Simulation summary

rock-salt calcium sulphide (space group Fm-3m), interstitial H (H_i), in the growth that favours it most by r2SCAN with HSE06 band edges -> defect formation energy at mid-gap 1.94 eV